DFT-LDA run on VW₂Se₄Te₂ [No. 156] finished: net magnetic moment = 0.8 μB/formula unit
r2SCAN+rVV10 run on Sc4C3 [I-43d] finished: net magnetic moment = 0.00 μB/formula unit
GGA-PBEsol run on Y₂Fe₃Co [No. 194] finished: net magnetic moment = 5.87 μB/formula unit
r²SCAN run on ScZnIn [P63mc] finished: net magnetic moment = 0.00 μB/formula unit
r2SCAN+rVV10 run on ZrNb2WO4(AsO4)4 [P4] finished: net magnetic moment = 0.00 μB/formula unit
HLE17 run on Sr2CuP2O8 [C2/m] (remark: other calculations of this phase find no net moment) finished: net magnetic moment = 1.00 μB/formula unit
optB86b-vdW run on Mn2RuSi [Pmmm] (remark: doubtful; another spin order may be lower) finished: net magnetic moment = 2.01 μB/formula unit
r²SCAN run on TiNi [No. 147] (remark: the magnetic order is undecided) finished: net magnetic moment = 0.00 μB/formula unit